{"compound": "GeNb3S6", "space_group": "P63/mcm, no. 193", "method": "r2SCAN+SOC", "remark": "The undoped crystal's own electrons and holes change the coefficient by 10 μV/K or more up to 10²¹ per cm³ at 300 K, up to 10²¹ at 600 K and up to 10²¹ at 900 K, and the second set's often at heavier doping and lower temperature too. Those values hang on the overlap, and on giving electrons and holes the same relaxation time. r2SCAN can close a real gap. HSE06 gives these bands no gap", "undoped Seebeck coefficient with scattering by density of states (300 K) [μV/K]": -1, "undoped Seebeck coefficient with scattering by density of states (600 K) [μV/K]": -5, "undoped Seebeck coefficient with scattering by density of states (900 K) [μV/K]": -12}
{"compound": "SnZn2Te4", "space_group": "P-42m, no. 111", "system": "electron carriers", "method": "r2SCAN+SOC", "remark": "The undoped crystal's own electrons and holes change the coefficient by 10 μV/K or more up to 10¹⁹ per cm³ at 300 K, up to 10¹⁹ at 600 K and up to 10²⁰ at 900 K, and the second set's often at heavier doping and lower temperature too. Those values hang on the gap, and on giving electrons and holes the same relaxation time. r2SCAN usually makes a gap too narrow. HSE06 gives these bands a gap of 0.19 eV", "Seebeck coefficient at 300 K (doping 1e+18 per cm³) [μV/K]": -94, "Seebeck coefficient at 300 K (doping 1e+19 per cm³) [μV/K]": -146, "Seebeck coefficient at 300 K (doping 1e+20 per cm³) [μV/K]": -52}
{"compound": "Zn2Sr", "space_group": "I41/amd, no. 141", "method": "r²SCAN", "nearest neighbours (Zn–Zn) [Å]": 2.55, "nearest neighbours (Sr–Zn) [Å]": 3.35}
{"compound": "NiZr2Ge2", "space_group": "C2/m, no. 12", "method": "r²SCAN", "mean Bader basin volume (Zr) [Å³]": 15.1, "mean Bader basin volume (Ni) [Å³]": 14.5, "mean Bader basin volume (Ge) [Å³]": 19.8}
{"compound": "Cs5As2Cl2", "space_group": "Cmce, no. 64", "method": "HSE", "sizes of the largest moments within atomic spheres (As) [μB]": 0.14}
{"compound": "Zr2AgAs4", "space_group": "P-4m2", "method": "r²SCAN", "lowest optical phonon at the zone centre (negative if imaginary) [cm⁻¹]": 60.57}
{"compound": "Cd3Se2S", "space_group": "Cc", "system": "F on S's site, in the growth that favours it most", "method": "r2SCAN+rVV10 with HSE06 band edges", "formation energy with Fermi level in mid gap [eV]": 0.60}
{"compound": "SnCdCu2SeS3", "space_group": "Cm, no. 8", "system": "electron carriers", "method": "HSE06+SOC", "Seebeck coefficient at 600 K (doping 1e+18 per cm³) [μV/K]": -334, "Seebeck coefficient at 600 K (doping 1e+19 per cm³) [μV/K]": -157, "Seebeck coefficient at 600 K (doping 1e+20 per cm³) [μV/K]": -53}
{"compound": "Pb4AuRb3", "space_group": "Pmmn, no. 59", "method": "r²SCAN", "formation energy [eV/atom]": -0.37}
{"compound": "ZnCrSF5", "space_group": "P1", "method": "r2SCAN+U", "volume [Å³/atom]": 16.1}
{"compound": "Rh4Sc3Y", "space_group": "R-3m, no. 166", "method": "r²SCAN", "mean interband ε2 from 800 to 2500 nm": 37}
{"compound": "SnC", "space_group": "R3m", "method": "GAM", "calculated band gap [eV]": 0.85}
{"compound": "PtCuF6", "space_group": "P-1, no. 2", "method": "r2SCAN shifted to the HSE06 gap", "onset of direct absorption at 1 per μm [eV]": 3.57, "calculated onset above band gap [eV]": 0.03, "onset of direct absorption at 10 per μm [eV]": 4.40, "direct absorption at 589 nm [per μm]": 0.00, "efficiency of an ideal solar cell 0.5 μm thick by direct absorption [%]": 0.9}
{"compound": "CuPt-ordered InGaP2", "space_group": "R3m", "method": "G0W0 with the Wannier-Mott model (from r2SCAN)", "remark": "with the binding by the Wannier-Mott model", "calculated optical gap by G0W0 and the Bethe-Salpeter equation [eV]": 1.58, "energy of the lowest direct exciton by G0W0 and the Bethe-Salpeter equation [eV]": 1.58, "expt.": "band gap 1.85 eV (CuPt-ordered, 298 K, ordered alloy, smallest gap observed)"}
{"compound": "FeHf2Si2", "space_group": "P4/mbm, no. 127", "method": "r²SCAN", "resistivity times mean free path along worst axis [×10⁻¹⁶ Ω m²]": 24.3}
{"compound": "CsV4Se8O24Cl", "space_group": "I4", "method": "r2SCAN+U", "field gradient Vzz (Cs) [×10²¹ V/m²]": -8.51, "field gradient's asymmetry (Cs)": 0.00, "quadrupole coupling size (Cs) [MHz]": 0.706, "highest NQR line (Cs) [MHz]": 0.151, "field gradient Vzz (V) [×10²¹ V/m²]": 2.56, "field gradient's asymmetry (V)": 0.46}
{"compound": "olivine-type Mg2SiS4", "system": "Si_{S} center, Wyckoff 8d, x = 0.17, y = 0.52, z = 0.25", "method": "DD-RSH-CAM", "remark": "further charges may be stable", "transition level above valence band (+4/+2) [eV]": 1.09, "transition level below conduction band (+4/+2) [eV]": 3.70, "transition level above valence band (+2/+1) [eV]": 2.03, "transition level below conduction band (+2/+1) [eV]": 2.76, "transition level above valence band (+1/0) [eV]": 2.44, "transition level below conduction band (+1/0) [eV]": 2.35}
{"compound": "low-temperature orthorhombic sodium cyanide", "space_group": "Pmmn, no. 59", "method": "HSE", "formation energy [eV/atom]": -0.21, "expt.": "NaCN (Fm-3m): formation enthalpy -87.5 kJ/mol (298 K)"}
{"compound": "Mn2Au(001)/SiGe(110)", "method": "r2SCAN+rVV10", "shortest distance across [Å]": 2.42, "interface dipole [eV]": -0.86}
{"compound": "ordered Hf0.25Zr0.75O2", "space_group": "P1, no. 1", "method": "r²SCAN", "shear modulus [GPa]": 109, "Young's modulus [GPa]": 280, "Poisson ratio": 0.28, "density [g/cm³]": 7.09, "hydrostatic bulk modulus [GPa]": 209, "universal anisotropy index": 0.19}
{"compound": "Bi2Pd9Zr", "space_group": "P4/mmm, no. 123", "method": "r²SCAN", "volume [Å³/atom]": 16.8}
{"compound": "AuZr2Hf", "space_group": "P4/mmm, no. 123", "method": "HSE", "calculated band gap [eV]": 0.00}
{"compound": "La6PtSe5", "space_group": "C2/m", "system": "Hf substituting for La (site 1 of 2), 1 in 18", "method": "r²SCAN", "lattice constant a [Å]": 7.476, "lattice constant b [Å]": 12.86, "lattice constant c [Å]": 7.466, "mean distance from the doped site to its 6 nearest neighbours [Å]": 2.857, "change in volume per atom [%]": -1.661}
{"compound": "chalcopyrite In0.5Al0.5As", "method": "r2SCAN+rVV10", "density [g/cm³]": 4.81, "cohesive energy [eV/atom]": 3.61}
{"compound": "Zn5Cd2Se7", "space_group": "R3m, no. 160", "method": "r²SCAN", "calculated band gap [eV]": 1.32}
{"compound": "Cu2BaGeSe4", "space_group": "I222, no. 23", "method": "r2SCAN+rVV10", "electrons per atom (filled shells, Ge 4p)": 2.3, "electrons per atom (filled shells, Se 4p)": 4.8, "band centre from the valence band top (filled shells, Se 4p) [eV]": -3.56}
{"compound": "RuMnNbTi", "system": "(110) surface slab, roughly 9 Å in thickness, outermost Mn sites occupied by Co", "method": "GGA-PBEsol", "remark": "doubtful", "density of states within about 0.2 eV of the Fermi level [states/eV per atom]": 0.743}
{"compound": "C16H14Cl2Mo2N6O5", "space_group": "P-1, no. 2", "method": "r2SCAN+rVV10 shifted to the HSE06 gap", "refractive index at long wavelengths": 1.90, "electronic permittivity": 3.62, "refractive index at 589 nm": 1.98, "birefringence at long wavelengths": 0.362, "birefringence at 589 nm": 0.410, "Abbe number": 14}
{"compound": "(001) AlGa2InIrCa surface", "space_group": "Pmma, no. 51", "system": "21.3 Å thin film", "method": "r²SCAN", "density of states within about 0.2 eV of the Fermi level [states/eV per atom]": 0.369}
{"compound": "YAsS", "space_group": "Pnma", "method": "r2SCAN+SOC", "remark": "The undoped crystal's own electrons and holes change the coefficient by 10 μV/K or more up to 10¹⁹ per cm³ at 300 K, up to 10¹⁹ at 600 K and up to 10²⁰ at 900 K, and the second set's often at heavier doping and lower temperature too. Those values, of which some even have their sign reversed, hang on the gap, and on giving electrons and holes the same relaxation time. r2SCAN usually makes a gap too narrow", "undoped Seebeck coefficient with scattering by density of states (300 K) [μV/K]": 141, "undoped Seebeck coefficient with scattering by density of states (600 K) [μV/K]": 92, "undoped Seebeck coefficient with scattering by density of states (900 K) [μV/K]": 58}
{"compound": "niobium monoarsenide", "space_group": "I41md, no. 109", "method": "r2SCAN+SOC", "remark": "The undoped crystal's own electrons and holes change the coefficient by 10 μV/K or more up to 10²⁰ per cm³ at 300 K, up to 10²⁰ at 600 K and up to 10²¹ at 900 K, and the second set's often at heavier doping and lower temperature too. Those values, of which some even have their sign reversed, hang on the overlap, and on giving electrons and holes the same relaxation time. r2SCAN can close a real gap. HSE06 gives these bands no gap", "undoped conductivity over relaxation time (a, 300 K) [×10¹⁸ per Ω m s]": 25, "undoped conductivity over relaxation time (a, 600 K) [×10¹⁸ per Ω m s]": 46, "undoped conductivity over relaxation time (a, 900 K) [×10¹⁸ per Ω m s]": 68, "undoped conductivity over relaxation time (c, 300 K) [×10¹⁸ per Ω m s]": 6.4, "undoped conductivity over relaxation time (c, 600 K) [×10¹⁸ per Ω m s]": 14, "undoped conductivity over relaxation time (c, 900 K) [×10¹⁸ per Ω m s]": 22}
{"compound": "TiNpCaO6", "space_group": "P-31c, no. 163", "method": "r²SCAN", "electron mass (in the ab plane) [m_e]": 9.3}